FeAsO4·H2O in C2/c by r²SCAN+U → rigidity modulus 38 GPa, tensile modulus 96 GPa